Computed values

MnNiZn6 (space group Fm-3m); r2SCAN meta-GGA (remark: not the ground state); conventional cell volume: 423.1 Å³; number of atoms in the cell: 32
Zn2Ba (space group Imma, #74); r²SCAN+rVV10; volume of the conventional unit cell (Z = 4): 300.5 Å³
TiGe2O6 (space group Pbcn, #60); r2SCAN meta-GGA; unit-cell volume (36 atoms): 341.6 Å³
Be3Ni2Co2P (space group P-4m2, #115); r2SCAN meta-GGA; unit-cell volume (8 atoms): 72.72 Å³
SnSiO4 (space group F-43m, #216); GGA-PBEsol; cell volume V: 537.7 Å³; number of formula units Z: 4; volume per atom: 22.41 Å³
CsSiBr3 (space group R3m); r2SCAN meta-GGA; unit cell volume (hexagonal axes): 546.6 Å³; number of formula units Z: 3
Ir2Sc4Cd (space group R-3m, #166); MACE-MPA-0 (machine-learned potential); cell volume V (hexagonal axes, 21 atoms): 419.7 Å³
Ti3Ca2O8 (space group C2/m, #12); HSEsol; conventional cell volume: 311.0 Å³; number of formula units Z: 2
Co2BiF9 (space group P321, #150); PET-OMat-S (machine-learned potential); cell volume (Z = 1): 179.7 Å³; volume per atom: 14.97 Å³
CdI2-type MgBr2; r²SCAN+D4; unit cell volume (3 atoms): 80.37 Å³
VN (space group P6_3mc, #186); CHGNet 0.3.0 (machine-learned potential) (remark: doubtful: it relaxed to a cell whose proportions differ from the given one's by over 8%); volume of the conventional unit cell (Z = 2): 42.42 Å³; volume per atom: 10.60 Å³
ordered In0.5Ga0.5P0.5Sb0.5 (space group P3m1, #156); GGA-PBEsol; volume of the conventional unit cell (4 atoms): 107.9 Å³
Al2B3N4P (space group R3m, #160); r²SCAN+rVV10; cell volume (hexagonal axes): 271.3 Å³; number of atoms in the cell: 30
RhRuCaP2 (space group P4/nmm, #129); GGA-PBE; volume of the conventional unit cell: 161.2 Å³; number of formula units Z: 2; volume per atom: 16.12 Å³
TiMoCSn (space group Pmm2, #25); DFT-LDA; unit cell volume (Z = 1): 67.56 Å³
Co2BaGe2 (space group I4/mmm, #139); GGA-PBEsol; unit cell volume: 188.1 Å³; number of atoms in the cell: 10